First-principles data

CaNd5In3 (space group P-62m), (10-10) surface / RPBE / ΔE_H (RPBE) -0.96 eV
Tl2SnPbSe3 (space group Cm), same cell size and shape as Tl2SnPbS3 / PET-MAD-S 1.6 (machine-learned potential) / lowest zone-centre optic mode frequency (negative when imaginary) 33.13 cm-1